| Compound | Theory | Minimum distance across the interface d_min [Å] | Interface dipole potential step ΔV [eV] |
|---|---|---|---|
| ZrB12(110)/cubic HfO2(110) stack | r2SCAN+rVV10 | 1.43 | 2.80 |
| P63/mmc Ru(10-10) on Pnnm FeAs2(010) | r2SCAN+rVV10 | 2.32 | -0.06 |
| Pm-3m ZrRh3(111) on C2/c Ta2O5(100) | r2SCAN+rVV10 | 2.08 | -0.67 |
| Zr9S2(001)/RuSi(100) stack | r2SCAN+rVV10 | 2.53 | -1.03 |